Simulation summary

According to r2SCAN+rVV10, ordered Cs$_{0.4}$Rb$_{0.6}$Cl (C2/m, monoclinic) has a hole effective mass at 16° from the c* axis of 2.9 m0, an effective mass of holes in the b direction of 15 m0 and a hole effective mass at 16° from the a axis of 15 m0.

At the r2SCAN+rVV10 level, KAcZnS$_3$ (P2$_1$/m, monoclinic) shows an effective mass of holes in the b direction of 1.1 m0, a hole effective mass at 8° from the a axis of 4.4 m0 and a hole effective mass at 8° from the c* axis of 5.8 m0.